CaLa2Ru in P4/mmm, no. 123 | optB88-vdW | unit-cell volume (4 atoms): 126.8 Å³